DFT results

HSE12s gives CaZrBi$_{2}$ (space group R$\bar{3}$m, no. 166) (ε_[1$\bar{1}$00] = +2.4%, uniaxial) (remark: without LO-TO splitting) a highest zone-center phonon of 181 cm⁻¹.
r2SCAN with HSE06 band edges predicts that $\mathrm{Vac_{O}}$ in Na$_{3}$AgO$_{2}$ (space group Ibam, no. 72) (under the most favorable growth conditions for the defect) (remark: further charges may be stable) has a formation energy with Fermi level in mid gap of 2.23 eV.